First-principles data

r²SCAN gives monoclinic La2OS2 (space group P2_1/c) a vibrational frequency with the highest IR intensity of 369 cm-1, an infrared intensity IIR of the strongest IR-active phonon of 413 km/mol, a total intensity of the IR-active modes of 3708 km/mol and a highest infrared-active longitudinal optical mode frequency of 438 cm-1. r²SCAN+rVV10 and r²SCAN gives rhombohedral YOCl a vibrational frequency with the highest IR intensity of 387 cm-1, an infrared intensity IIR of the strongest IR-active phonon of 995 km/mol, a total intensity of the IR-active modes of 1479 km/mol and a highest infrared-active longitudinal optical mode frequency of 580 cm-1. r²SCAN gives VFe4AlSi2 (space group R-3m) a vibrational frequency with the highest IR intensity of 294 cm-1, an infrared intensity IIR of the strongest IR-active phonon of 4838 km/mol, a total intensity of the IR-active modes of 13556 km/mol and a highest infrared-active longitudinal optical mode frequency of 455 cm-1. r²SCAN+U and HSE06 predicts that K2V3O8 (space group P4bm) has a vibrational frequency with the highest IR intensity of 819 cm-1, an infrared intensity IIR of the strongest IR-active phonon of 3468 km/mol, a total intensity of the IR-active modes of 10046 km/mol and a highest infrared-active longitudinal optical mode frequency of 1050 cm-1. r²SCAN+rVV10 and r²SCAN predicts that BiO(NO3) (space group Pcca) has a vibrational frequency with the highest IR intensity of 1559 cm-1, an infrared intensity IIR of the strongest IR-active phonon of 1563 km/mol, a total intensity of the IR-active modes of 6038 km/mol and a highest infrared-active longitudinal optical mode frequency of 1639 cm-1. r²SCAN predicts that wittichenite-type Cu3SbS3 has a vibrational frequency with the highest IR intensity of 276 cm-1, an infrared intensity IIR of the strongest IR-active phonon of 294 km/mol, a total intensity of the IR-active modes of 1025 km/mol and a highest infrared-active longitudinal optical mode frequency of 349 cm-1. r²SCAN+rVV10 and r²SCAN gives monoclinic NaErCl4 (space group P2/c) a vibrational frequency with the highest IR intensity of 267 cm-1, an infrared intensity IIR of the strongest IR-active phonon of 191 km/mol, a total intensity of the IR-active modes of 924 km/mol and a highest infrared-active longitudinal optical mode frequency of 315 cm-1. r²SCAN gives SrMoO4 (space group Cmcm) a vibrational frequency with the highest IR intensity of 825 cm-1, an infrared intensity IIR of the strongest IR-active phonon of 1011 km/mol, a total intensity of the IR-active modes of 3328 km/mol and a highest infrared-active longitudinal optical mode frequency of 946 cm-1.